Computed values

Compound, Space group, Functional, Debye temperature [K], lab value
SmPd2Al3, P6/mmm, PBE0, 400, -
YAB (YAl3B4O12), -, r²SCAN0, 809, "Debye temperature = 820 K (calorimetric, approximate, from specific heat at 1.5-25 K)"